According to r²SCAN, Rh4NiPtAl6 (I4/mmm, No. 139) has a volume of the conventional unit cell (Z = 2) of 317.0 Å³ and a volume per atom of 13.21 Å³.